Computed values

[r2SCAN] Ir5Sc4Ca (P4/mmm, tetragonal): shortest Sc–Ir distance = 2.70 Å, shortest Ca–Ir distance = 3.00 Å
[r2SCAN+rVV10] La5Ge2Bi2 (Cmce, orthorhombic): density of electronic states at εF = 0.73 per eV per atom
[r2SCAN+U] NiGeAsO6 (P-31c, trigonal): elastic stiffness constant C11 = 367 GPa, elastic stiffness constant C12 = 159 GPa, elastic stiffness constant C13 = 93.5 GPa, elastic stiffness constant C33 = 226 GPa, elastic stiffness constant C44 = 49.6 GPa, elastic stiffness constant C15 = -18.6 GPa
[r2SCAN+rVV10] TcHg2TlCl8 (P-1, triclinic): shortest Tc–Cl distance = 2.37 Å, shortest Hg–Cl distance = 2.43 Å, shortest Tl–Cl distance = 3.11 Å
[r2SCAN] ZnAuTa (P4/nmm, tetragonal): electric field gradient (EFG) Vzz at tantalum nuclei = 1.51 ×10²¹ V/m², ηQ(Ta) = 0.00, magnitude of the Ta quadrupole coupling constant = 116 MHz, highest zero-field quadrupole resonance frequency of the Ta nuclei = 24.9 MHz, electric field gradient (EFG) Vzz at zinc nuclei = 1.25 ×10²¹ V/m², ηQ(Zn) = 0.00
[LDA] Ir2TeSeF2 (P3m1), 1 + 1 superlattice: average electron effective mass = 1.44 m₀
[r2SCAN] OsRaF6 (R-3m, rhombohedral): effective mass of electrons in the (001) plane = 32 m₀, me*[001] = 13 m₀
[r2SCAN] Ni3La4C5 (C2/m, monoclinic): imaginary part of the interband dielectric function at 3 eV = 7.7, imaginary part of the interband dielectric function at 5 eV = 6.4